## BaGe3 (P63/mmc)
r2SCAN results
constant-volume heat capacity at 50 K: 50.4 J/(mol K)
constant-volume heat capacity at 100 K: 79.6 J/(mol K)
constant-volume heat capacity at 200 K: 93.6 J/(mol K)
constant-volume heat capacity at 298 K: 96.8 J/(mol K)
constant-volume heat capacity at 600 K: 99.2 J/(mol K)
constant-volume heat capacity at 1000 K: 99.6 J/(mol K)